Computed values

tetragonal Cu4MnTe4 [I-42m] | r2SCAN meta-GGA | mass per unit volume: 6.47 g/cc | energy relative to competing phases: 19 meV/atom | atomisation energy per atom: 3.28 eV per atom | density of states at the Fermi level: 0.47 per eV per atom
amorphous 39.7HfO2–32.1SiO2–14.1Al2O3–14.1Y2O3 (mol%) | r²SCAN+rVV10 (remark: a learned potential made the glass) | mass density ρ_m: 5.602 g/cc | E: 106.709 GPa | mean coordination of the cations: 5.465 | bond length (mean): 2.022 Å | energy of formation from the elements: -3.464 eV per atom
tetragonal La2PdZn4Ga3 [P-4m2] | r2SCAN meta-GGA | mass per unit volume: 7.29 g/cc
orthorhombic Mg2LaYPd2Si4 [C222] | r2SCAN meta-GGA | mass per unit volume: 5.366 g/cc | mean NN distance: 2.598 Å | unit-cell edge length a: 5.847 Å | cell parameter along the b axis: 10.87 Å | c lattice constant: 5.858 Å | average distance from La to its 16 nearest neighbors: 3.287 Å
orthorhombic C5H3At2N [Fmm2] | r²SCAN+D3(BJ) | mass per unit volume: 4.484 g/cc | mean NN distance: 1.355 Å | unit-cell edge length a: 6.812 Å | cell parameter along the b axis: 17.44 Å | c lattice constant: 6.197 Å | average At-site bond length (first coordination sphere): 2.227 Å
monoclinic Hf2MnTe4 [C2/m] | r2SCAN meta-GGA | mass per unit volume: 8.180 g/cc | mean NN distance: 2.855 Å | unit-cell edge length a: 15.07 Å | cell parameter along the b axis: 3.993 Å | c lattice constant: 7.027 Å | conventional-cell β: 117.7 °
monoclinic C5H8S2 [P2_1/c] | r²SCAN+D4 | mass per unit volume: 1.49 g/cc | energy relative to competing phases: 187 meV/atom
GaSnO2 [Immm] | r²SCAN+rVV10 | mass per unit volume: 5.98 g/cc | energy relative to competing phases: 151 meV/atom | atomisation energy per atom: 4.61 eV per atom
amorphous 60HfO2–28ZrO2–12TiO2 (mol%) | r²SCAN+rVV10 (remark: a learned potential made the glass) | dens.: 7.75 g/cc
tetragonal Ti2NbSi [P4_2/n] | r2SCAN meta-GGA | mass per unit volume: 5.46 g/cc | energy relative to competing phases: 25 meV/atom | atomisation energy per atom: 5.63 eV per atom | density of states at the Fermi level: 0.79 per eV per atom
orthorhombic Ti8ON3 [Immm] | r2SCAN meta-GGA | mass per unit volume: 4.98 g/cc | energy relative to competing phases: 8 meV/atom | atomisation energy per atom: 6.14 eV per atom | density of states at the Fermi level: 0.47 per eV per atom
monoclinic Cu2ZnIn2Se3S2 [Cm] | r2SCAN meta-GGA | mass per unit volume: 5.264 g/cc | mean NN distance: 2.381 Å | unit-cell edge length a: 20.85 Å | cell parameter along the b axis: 4.027 Å | c lattice constant: 5.643 Å | conventional-cell β: 105.7 °
ZrAu2AsP [P4/nmm] | r²SCAN+rVV10 | mass per unit volume: 10.58 g/cc | energy relative to competing phases: 126 meV/atom | atomisation energy per atom: 4.55 eV per atom | density of states at the Fermi level: 0.19 per eV per atom
tetragonal CaPd3B [P4mm] | r2SCAN meta-GGA | mass per unit volume: 7.897 g/cc | mean NN distance: 2.267 Å | unit-cell edge length a: 4.027 Å | c lattice constant: 4.800 Å | average Pd-site bond length (first coordination sphere): 2.141 Å
Ni40W30B20P10 metallic glass | r2SCAN meta-GGA (remark: a learned potential made the glass) | dens.: 12.1 g/cc
amorphous 73.4Ta2O5–10.1Nb2O5–16.5BaO (mol%) | r²SCAN+rVV10 (remark: a learned potential made the glass) | mass density ρ_m: 7.094 g/cc | E: 87.371 GPa | mean coordination of the cations: 5.978 | bond length (mean): 2.079 Å | energy of formation from the elements: -3.051 eV per atom
hexagonal BiFe3O6 [P6_3/mcm] | r²SCAN+U+rVV10 | mass per unit volume: 6.24 g/cc | energy relative to competing phases: 334 meV/atom
a-In17Sn9Se74 | r²SCAN+rVV10 (remark: a learned potential made the glass) | mass density ρ_m: 5.124 g/cc | E: 24.167 GPa | mean coordination number (MCN): 3.030 | bond length (mean): 2.620 Å | energy of formation from the elements: -0.283 eV per atom
trigonal BPH2 [P3m1] | r²SCAN+rVV10 | mass per unit volume: 1.69 g/cc | energy relative to competing phases: -11 meV/atom | atomisation energy per atom: 3.89 eV per atom
Sc4PtCo2Ga [R-3m] | r2SCAN meta-GGA | mass per unit volume: 6.848 g/cc | mean NN distance: 2.793 Å | unit-cell edge length a: 4.580 Å | c lattice constant: 22.52 Å | mean distance between the cobalt site and the 14 closest atoms: 2.995 Å
tetragonal Sr2Au4SnGe3 [P-4m2] | r2SCAN meta-GGA | mass per unit volume: 9.64 g/cc
Mn2AlSi [I4/mmm] | r2SCAN meta-GGA | mass per unit volume: 5.32 g/cc | energy relative to competing phases: 33 meV/atom | atomisation energy per atom: 3.99 eV per atom | density of states at the Fermi level: 0.62 per eV per atom
monoclinic Tl2Cr3Te6 [C2/m] | r²SCAN+rVV10 | mass per unit volume: 6.74 g/cc | energy relative to competing phases: 4 meV/atom | atomisation energy per atom: 3.21 eV per atom | density of states at the Fermi level: 0.20 per eV per atom
Fe2BeSi [I4/mmm] | r2SCAN meta-GGA | mass per unit volume: 6.24 g/cc | energy relative to competing phases: 69 meV/atom | atomisation energy per atom: 4.62 eV per atom | density of states at the Fermi level: 0.55 per eV per atom